First-principles data

* w-AlN: PBE volume of the unit cell 42.76 Å³, number of formula units Z 2
* ordered In0.75Ga0.25Te [Cmcm]: r2SCAN volume of the unit cell (32 atoms) 1050 Å³
* SnSi2 [P3m1]: r2SCAN volume of the unit cell (12 atoms) 294.2 Å³
* NbV2O6 [C2/m]: r2SCAN+U volume of the unit cell 889.9 Å³, number of atoms in the cell 72
* Cs2HfI6 [Fm-3m]: vdW-DF-cx volume of the unit cell 1526 Å³, number of atoms in the cell 36
* FeZn5Te6 [P3m1]: PBEsol volume of the unit cell 342.8 Å³, number of formula units Z 1
* Na5NiO2(CO3) [Pmm2]: r2SCAN+U volume of the unit cell 177.0 Å³, number of atoms in the cell 12
* MgCuP [F-43m]: r2SCAN volume of the unit cell (Z = 4) 194.9 Å³